r2SCAN+rVV10 gives AgSn2TeS3 [R-3m, #166] an electron effective mass in the ab plane of 0.57 m_e and an electron effective mass along c of 0.60 m_e.

SevenNet-l3i5 (machine-learned potential) gives the Mg-Lu-Ag compound Mg2LuAg [F-43m, #216] a V/N of 21.8 Å³ per atom.

r2SCAN+U predicts that La2CoSnO6 [C2/m] has an average spin moment per Co atom including induced moments of 3 μ_B.

r2SCAN+rVV10 predicts that CsPaOSe2 [P2_1/m, #11] has an energy above the convex hull of 36 meV/atom, an E_coh per atom of 5.38 eV atom⁻¹, a crystal density of 5.62 g/cc and a formation energy per atom including spin-orbit coupling of -2.216 eV atom⁻¹.

r²SCAN predicts that ScAm6O12 (scandium americium oxide) [R-3, #148] has a compression modulus of 159 GPa.

r2SCAN+U gives rubidium nickel trichloride [P6_3/mmc, #194] a compression modulus of 20 GPa.

DD-RSH-CAM predicts that aluminum substituting for magnesium in MgZnS2 (magnesium zinc sulfide) [P-4m2, #115] (remark: further charges may be stable) has a (1−/1+) CTL above the VBM of 4.63 eV and a (1−/1+) CTL below the CBM of 0.08 eV.

rVV10 gives a sheet of PbSnSe2 (two layers, turned 180°, Pb over Sn) (remark: doubtful) a WF of 5.61 eV.

PBEsol predicts that ScCoBC [P4/nmm] has a formation energy of -0.50 eV atom⁻¹.

r²SCAN predicts that SrSnTeO6 [P312] has an elastic constant C11 of 229 GPa, an elastic constant C12 of 109 GPa, an elastic constant C13 of 52.9 GPa, an elastic constant C33 of 104 GPa, an elastic constant C44 of 41.3 GPa and an elastic constant C15 of -14.8 GPa.

HSE06 predicts that NaP5 (sodium phosphide) [Pnma, #62] has a theoretical minimum direct band gap of 2.08 eV.

r²SCAN predicts that CdGa4P4S [R3m, #160] has a modulus of rigidity of 46.4 GPa, a modulus of elasticity of 117 GPa, a Poisson coefficient of 0.26, a crystal density of 4.30 g/cc, a B of 81.4 GPa and an A_U of 0.56.

r2SCAN+rVV10 gives AsSe2 [C2/m, #12] an energy above the convex hull of 37 meV/atom, an E_coh per atom of 2.90 eV atom⁻¹ and a crystal density of 5.19 g/cc.

r2SCAN+rVV10 gives a rutile iridium oxide (100)/cubic carbon (110) junction a minimum atom–atom distance between film and substrate of 1.36 Å.

r²SCAN predicts that the Ni-Cu compound Ni3Cu [C2/m, #12] has a modulus of rigidity of 89.3 GPa, a modulus of elasticity of 234 GPa, a Poisson coefficient of 0.31, a crystal density of 9.28 g/cc, a B of 204 GPa and an A_U of 1.1.

r²SCAN gives the Ti-Mn-Pt compound Ti4Mn3Pt [Pmmm, #47] a formation energy of -0.37 eV atom⁻¹.

rev-vdW-DF2 predicts that cadmium carbodiimide [R-3m, #166] (+1.5% shear strain between [0001] and [11-20]) has a theoretical bandgap energy of 2.26 eV.

r2SCAN, without spin-orbit coupling, over all directions predicts that In2SnTe (indium tin telluride) [I-42d, #122] has a conduction-band effective mass of 0.03 m_e.

r²SCAN predicts that the Zr-Pd-Cu-Pb compound Zr13Pd11Cu2Pb13 [R3, #146] has a modulus of rigidity of 51 GPa and a modulus of elasticity of 134 GPa.

HSE06 gives Ca3SnF2 (calcium tin fluoride) [Cmcm, #63] a theoretical minimum direct band gap of 1.46 eV.

DD-RSH-CAM+SOC gives In2HfO5 (indium hafnium oxide) [Cmcm, #63] a theoretical min. direct gap of 5.571 eV.

r2SCAN+U predicts that ureyite (NaCrSi2O6) has a conduction-band effective mass of 3.20 m_e.

r²SCAN predicts that SrIn2F8 (strontium indium fluoride) [C2/m, #12] has an energy above the convex hull of 0.0 meV/atom, an E_coh per atom of 4.45 eV atom⁻¹ and a crystal density of 5.83 g/cc.

r²SCAN gives the Ir-Zn compound Ir3Zn7 [C2/m, #12] an elastic constant C11 of 270 GPa, an elastic constant C12 of 142 GPa, an elastic constant C13 of 106 GPa, an elastic constant C22 of 237 GPa, an elastic constant C23 of 140 GPa and an elastic constant C33 of 293 GPa.

r2SCAN+SOC gives Ag5(AsO4)F2 [Amm2, #38] (remark: The undoped crystal's own electrons and holes change the coefficient by 10 μV/K or more up to 10²⁰ per cm³ at 300 K, up to 10²⁰ at 600 K and up to 10²¹ at 900 K, and the second set's often at heavier doping and lower temperature too. Those values, of which some even have their sign reversed, hang on the gap, and on giving electrons and holes the same relaxation time. r2SCAN usually makes a gap too narrow. HSE06 gives these bands a gap of 1.15 eV) a Seebeck tensor component S_cc at 300 K without doping of -88 μV/K, a Seebeck tensor component S_cc at 600 K without doping of -78 μV/K and a Seebeck tensor component S_cc at 900 K without doping of -83 μV/K.

r²SCAN predicts that MnCo3N [Pm-3m] has a modulus of rigidity of 121 GPa, a modulus of elasticity of 306 GPa, a Poisson coefficient of 0.27, a crystal density of 7.76 g/cc, a B of 219 GPa and an A_U of 0.11.

r²SCAN predicts that Sc2Pt4GaSi3 (scandium platinum gallium silicide) [P-4m2, #115] has a formation energy of -1.01 eV atom⁻¹.

vdW-DF2 gives NaLi2SeCl [I4mm, #107] (remark: without LO-TO splitting) an ω_max(Γ) of 410 1/cm.

HSE06 gives a (101)-oriented surface of YRhPO [P4/nmm, #129] (10.5 Å film) a theoretical bandgap energy of 0.00 eV.

r²SCAN gives a neutral antimony-site vacancy (site 2 of 2) in Al8PAs5Sb2 [Pm, #6] (64-atom cell) an average displacement of first-nearest-neighbor atoms away from the defect site of -0.275 Å and a greatest distance moved by any host atom of 0.662 Å.

r2SCAN+rVV10 gives TlBiSnS3 [P21/m] a V/N of 26.0 Å³ per atom.

r2SCAN+U+rVV10 shifted to the HSE06 gap predicts that RbKFe2I8 (rubidium potassium iron iodide) [C2/m, #12] has a theoretical absorption edge offset above E_g of 0.10 eV, a direct optical absorption onset E_onset at 10 μm⁻¹ of 2.43 eV, an absorption coefficient at 589 nm from direct transitions of 0.00 per μm and an ideal solar cell efficiency η (thickness L = 0.5 μm, direct absorption) of 15.5 %.